Crystal & Space group & Functional & Result \\
\hline
ZrPd$_7$Ga$_2$ & I4/mmm & DFT (r2SCAN) & formation energy relative to the convex hull 52 meV atom⁻¹; atomization energy per atom 4.68 eV per atom; density of states at the Fermi energy 0.35 per eV per atom; bare linear specific-heat coefficient γ$_b$ 8.2 mJ/(mol K²); mass per unit volume 10.02 g cm⁻³ \\
MgGa$_6$Al$_2$ & C2/c & DFT (r2SCAN) & formation energy relative to the convex hull 90 meV atom⁻¹; atomization energy per atom 2.84 eV per atom; density of states at the Fermi energy 0.28 per eV per atom; bare linear specific-heat coefficient γ$_b$ 5.94 mJ/(mol K²); mass per unit volume 5.03 g cm⁻³ \\
Tl$_3$MnCr$_2$S$_6$ & C2/m & DFT (r2SCAN) & formation energy relative to the convex hull 26 meV atom⁻¹; atomization energy per atom 3.64 eV per atom; density of states at the Fermi energy 0.26 per eV per atom; bare linear specific-heat coefficient γ$_b$ 7.3 mJ/(mol K²); mass per unit volume 6.40 g cm⁻³; formation energy E$_f$ calculated with spin–orbit coupling (SOC) -0.760 eV per atom \\
Hf$_3$Zr$_3$GaBi$_2$ & P$\bar{6}$2m & DFT (r2SCAN) & formation energy relative to the convex hull 94 meV atom⁻¹; atomization energy per atom 5.22 eV per atom; density of states at the Fermi energy 0.30 per eV per atom; bare linear specific-heat coefficient γ$_b$ 6.30 mJ/(mol K²); mass per unit volume 10.66 g cm⁻³; formation energy E$_f$ calculated with spin–orbit coupling (SOC) -0.363 eV per atom \\
LaIrSi2 & Cmcm & DFT (r2SCAN) & formation energy relative to the convex hull 0.0 meV atom⁻¹; atomization energy per atom 6.11 eV per atom; density of states at the Fermi energy 0.46 per eV per atom; bare linear specific-heat coefficient γ$_b$ 4.32 mJ/(mol K²); mass per unit volume 8.26 g cm⁻³; formation energy E$_f$ calculated with spin–orbit coupling (SOC) -1.008 eV per atom \\
Ca$_2$BiIrO$_6$ & P2$_1$/c & DFT (r2SCAN) & formation energy relative to the convex hull 75 meV atom⁻¹; atomization energy per atom 4.98 eV per atom; density of states at the Fermi energy 0.30 per eV per atom; bare linear specific-heat coefficient γ$_b$ 7.0 mJ/(mol K²); mass per unit volume 7.26 g cm⁻³; formation energy E$_f$ calculated with spin–orbit coupling (SOC) -1.887 eV per atom \\
ZrAuZn & P$\bar{6}$2m & DFT (r2SCAN) & formation energy relative to the convex hull 9 meV atom⁻¹; atomization energy per atom 4.06 eV per atom; density of states at the Fermi energy 0.36 per eV per atom; bare linear specific-heat coefficient γ$_b$ 2.52 mJ/(mol K²); mass per unit volume 10.77 g cm⁻³; formation energy E$_f$ calculated with spin–orbit coupling (SOC) -0.566 eV per atom \\
Ti$_2$NbPt & P4$_2$/mmc & DFT (r2SCAN) & formation energy relative to the convex hull 6 meV atom⁻¹; atomization energy per atom 6.02 eV per atom; density of states at the Fermi energy 0.65 per eV per atom; bare linear specific-heat coefficient γ$_b$ 6.16 mJ/(mol K²); mass per unit volume 9.72 g cm⁻³; formation energy E$_f$ calculated with spin–orbit coupling (SOC) -0.655 eV per atom \\
Pd$_2$Au$_2$Zn & C2/m & DFT (r2SCAN) & formation energy relative to the convex hull 61 meV atom⁻¹; atomization energy per atom 3.57 eV per atom; density of states at the Fermi energy 0.30 per eV per atom; bare linear specific-heat coefficient γ$_b$ 3.50 mJ/(mol K²); mass per unit volume 14.24 g cm⁻³; formation energy E$_f$ calculated with spin–orbit coupling (SOC) -0.271 eV per atom \\
SrCo$_2$Sn$_8$ & Cccm & DFT (r2SCAN) & formation energy relative to the convex hull 51 meV atom⁻¹; atomization energy per atom 3.51 eV per atom; density of states at the Fermi energy 0.45 per eV per atom; bare linear specific-heat coefficient γ$_b$ 11.8 mJ/(mol K²); mass per unit volume 7.20 g cm⁻³; formation energy E$_f$ calculated with spin–orbit coupling (SOC) -0.111 eV per atom \\
Rh2IrSe6 & C2/m & DFT (r2SCAN) & formation energy relative to the convex hull 13 meV atom⁻¹; atomization energy per atom 4.16 eV per atom; density of states at the Fermi energy 0.20 per eV per atom; bare linear specific-heat coefficient γ$_b$ 4.23 mJ/(mol K²); mass per unit volume 8.33 g cm⁻³; formation energy E$_f$ calculated with spin–orbit coupling (SOC) -0.468 eV per atom \\
Ti$_2$MoNi$_9$ & P4/mmm & DFT (r2SCAN) & formation energy relative to the convex hull 91 meV atom⁻¹; atomization energy per atom 4.98 eV per atom; density of states at the Fermi energy 0.64 per eV per atom; bare linear specific-heat coefficient γ$_b$ 18.0 mJ/(mol K²); mass per unit volume 8.64 g cm⁻³ \\
Ca$_2$RhGa$_3$ & R$\bar{3}$m & DFT (r2SCAN) & formation energy relative to the convex hull 64 meV atom⁻¹; atomization energy per atom 3.64 eV per atom; density of states at the Fermi energy 0.40 per eV per atom; bare linear specific-heat coefficient γ$_b$ 5.64 mJ/(mol K²); mass per unit volume 5.74 g cm⁻³ \\
Mg$_4$IrAu$_2$ & R$\bar{3}$m & DFT (r2SCAN) & formation energy relative to the convex hull 16 meV atom⁻¹; atomization energy per atom 3.47 eV per atom; density of states at the Fermi energy 0.38 per eV per atom; bare linear specific-heat coefficient γ$_b$ 6.30 mJ/(mol K²); mass per unit volume 8.90 g cm⁻³; formation energy E$_f$ calculated with spin–orbit coupling (SOC) -0.503 eV per atom \\
YOsPO & P4/nmm & DFT (r2SCAN) & formation energy relative to the convex hull 14 meV atom⁻¹; atomization energy per atom 6.68 eV per atom; density of states at the Fermi energy 0.19 per eV per atom; bare linear specific-heat coefficient γ$_b$ 1.76 mJ/(mol K²); mass per unit volume 8.63 g cm⁻³; formation energy E$_f$ calculated with spin–orbit coupling (SOC) -2.049 eV per atom \\
Rh$_2$ZnAl & Pmma & DFT (r2SCAN) & formation energy relative to the convex hull 6 meV atom⁻¹; atomization energy per atom 4.85 eV per atom; density of states at the Fermi energy 0.28 per eV per atom; bare linear specific-heat coefficient γ$_b$ 2.64 mJ/(mol K²); mass per unit volume 9.37 g cm⁻³ \\
La$_4$NiGa$_{12}$ & Im$\bar{3}$m & DFT (r2SCAN) & formation energy relative to the convex hull 137 meV atom⁻¹; atomization energy per atom 3.76 eV per atom; density of states at the Fermi energy 0.21 per eV per atom; bare linear specific-heat coefficient γ$_b$ 8.5 mJ/(mol K²); mass per unit volume 6.93 g cm⁻³ \\
LaSc$_2$Si$_4$ & Immm & DFT (r2SCAN) & formation energy relative to the convex hull 35 meV atom⁻¹; atomization energy per atom 5.14 eV per atom; density of states at the Fermi energy 0.41 per eV per atom; bare linear specific-heat coefficient γ$_b$ 6.72 mJ/(mol K²); mass per unit volume 4.12 g cm⁻³ \\
Ca$_2$Ag$_{15}$In$_2$ & R$\bar{3}$m & DFT (r2SCAN) & formation energy relative to the convex hull 34 meV atom⁻¹; atomization energy per atom 2.85 eV per atom; density of states at the Fermi energy 0.36 per eV per atom; bare linear specific-heat coefficient γ$_b$ 16.1 mJ/(mol K²); mass per unit volume 8.41 g cm⁻³ \\
ScAg3Zn2 & P63/mmc & DFT (r2SCAN) & formation energy relative to the convex hull 64 meV atom⁻¹; atomization energy per atom 2.75 eV per atom; density of states at the Fermi energy 0.47 per eV per atom; bare linear specific-heat coefficient γ$_b$ 6.66 mJ/(mol K²); mass per unit volume 8.05 g cm⁻³ \\
LaEuSe$_2$ & R$\bar{3}$m & r²SCAN+rVV10 & formation energy relative to the convex hull 10 meV atom⁻¹; atomization energy per atom 5.31 eV per atom; density of states at the Fermi energy 0.43 per eV per atom; bare linear specific-heat coefficient γ$_b$ 4.04 mJ/(mol K²); mass per unit volume 6.68 g cm⁻³ \\
Y$_2$Ir$_4$ZnGa$_3$ & P$\bar{4}$m2 & DFT (r2SCAN) & formation energy relative to the convex hull 23 meV atom⁻¹; atomization energy per atom 5.42 eV per atom; density of states at the Fermi energy 0.40 per eV per atom; bare linear specific-heat coefficient γ$_b$ 9.4 mJ/(mol K²); mass per unit volume 11.36 g cm⁻³; formation energy E$_f$ calculated with spin–orbit coupling (SOC) -0.730 eV per atom \\
SrLaAu4 & Immm & DFT (r2SCAN) & formation energy relative to the convex hull 7 meV atom⁻¹; atomization energy per atom 4.07 eV per atom; density of states at the Fermi energy 0.64 per eV per atom; bare linear specific-heat coefficient γ$_b$ 9.06 mJ/(mol K²); mass per unit volume 11.28 g cm⁻³; formation energy E$_f$ calculated with spin–orbit coupling (SOC) -0.835 eV per atom \\
Fe$_4$Rh$_4$Ir$_5$ & I4/m & DFT (r2SCAN) & formation energy relative to the convex hull 55 meV atom⁻¹; atomization energy per atom 5.95 eV per atom; density of states at the Fermi energy 0.83 per eV per atom; bare linear specific-heat coefficient γ$_b$ 25.5 mJ/(mol K²); mass per unit volume 15.06 g cm⁻³; formation energy E$_f$ calculated with spin–orbit coupling (SOC) -0.100 eV per atom \\
HfAu3 & I4/mmm & DFT (r2SCAN) & formation energy relative to the convex hull 57 meV atom⁻¹; atomization energy per atom 4.61 eV per atom; density of states at the Fermi energy 0.43 per eV per atom; bare linear specific-heat coefficient γ$_b$ 4.08 mJ/(mol K²); mass per unit volume 17.71 g cm⁻³; formation energy E$_f$ calculated with spin–orbit coupling (SOC) -0.473 eV per atom \\
V6NiRu & Pm-3 & DFT (r2SCAN) & formation energy relative to the convex hull 24 meV atom⁻¹; atomization energy per atom 5.10 eV per atom; density of states at the Fermi energy 0.69 per eV per atom; bare linear specific-heat coefficient γ$_b$ 12.96 mJ/(mol K²); mass per unit volume 7.47 g cm⁻³ \\
RuIr3Ga4 & I4/mmm & DFT (r2SCAN) & formation energy relative to the convex hull 0.0 meV atom⁻¹; atomization energy per atom 5.35 eV per atom; density of states at the Fermi energy 0.17 per eV per atom; bare linear specific-heat coefficient γ$_b$ 3.28 mJ/(mol K²); mass per unit volume 14.5 g cm⁻³; formation energy E$_f$ calculated with spin–orbit coupling (SOC) -0.450 eV per atom \\
Y2Rh5AgB2 & P4/mbm & DFT (r2SCAN) & formation energy relative to the convex hull 74 meV atom⁻¹; atomization energy per atom 5.74 eV per atom; density of states at the Fermi energy 0.44 per eV per atom; bare linear specific-heat coefficient γ$_b$ 10.3 mJ/(mol K²); mass per unit volume 9.34 g cm⁻³ \\
YScAsSe & R3m & DFT (r2SCAN) & formation energy relative to the convex hull 84 meV atom⁻¹; atomization energy per atom 5.18 eV per atom; density of states at the Fermi energy 0.59 per eV per atom; bare linear specific-heat coefficient γ$_b$ 5.52 mJ/(mol K²); mass per unit volume 5.27 g cm⁻³ \\
Y$_8$NiIn$_3$ & P6$_3$mc & DFT (r2SCAN) & formation energy relative to the convex hull 0.0 meV atom⁻¹; atomization energy per atom 4.19 eV per atom; density of states at the Fermi energy 0.54 per eV per atom; bare linear specific-heat coefficient γ$_b$ 15.2 mJ/(mol K²); mass per unit volume 5.60 g cm⁻³ \\
Y$_2$Zn$_3$ & Cmcm & DFT (r2SCAN) & formation energy relative to the convex hull 25 meV atom⁻¹; atomization energy per atom 2.93 eV per atom; density of states at the Fermi energy 0.68 per eV per atom; bare linear specific-heat coefficient γ$_b$ 8.00 mJ/(mol K²); mass per unit volume 5.80 g cm⁻³ \\
Co$_3$Ni$_{12}$Rh & P4/mmm & DFT (r2SCAN) & formation energy relative to the convex hull 23 meV atom⁻¹; atomization energy per atom 4.70 eV per atom; density of states at the Fermi energy 1.03 per eV per atom; bare linear specific-heat coefficient γ$_b$ 39.0 mJ/(mol K²); mass per unit volume 9.40 g cm⁻³ \\